First-principles data

According to Boltzmann equation in PET-MAD, on a structure that the potential relaxed and DFT didn't, Ca2 Ni3 O8 (C2/m, #12) (temperature: 300) has a proportion of lattice thermal conductivity due to interband phonon tunnelling at 300 K (Boltzmann transport, machine-learned interatomic potential) of 1.69 %, a four-phonon scattering fraction for heat-carrying phonons at 300 K (BTE, MLIP) of 2.7 %, a MLIP-BTE mean free path Λ_50 at 50% thermal conductivity accumulation at 300 K of 50.5 nm, a lattice thermal conductivity κ_a at 300 K (Boltzmann transport, ML potential) of 11.26 W/(m K), a κ_ph,b (300 K, MLIP + BTE) of 16.70 W/(m K) and a κ_ph ∥ c (300 K, BTE, ML potential) of 17.65 W/(m K).